W3MoSe4Te4 (space group Cm, monoclinic), [100] axis strained uniaxially by +1% / rev-vdW-DF2 (remark: doubtful) / orientationally averaged effective hole mass (harmonic average): 0.582 m_0